crystal & symmetry & method & result \\
\hline
FePt$_{5}$P & #123 & DFT-r2SCAN & unit cell volume (Z = 1) 104.6 Å³; volume per atom 14.95 Å³ \\
Ca$_{2}$Cl$_{3}$ & #186 & r²SCAN+rVV10 & unit cell volume (Z = 4) 485.4 Å³ \\
CsBrO$_{3}$ & #160 & r²SCAN0 & unit cell volume (hexagonal axes, Z = 3) 297.9 Å³; volume per atom 19.86 Å³ \\
GeSi$_{3}$ & #10 & revPBE & unit cell volume 172.4 Å³; number of formula units Z 2 \\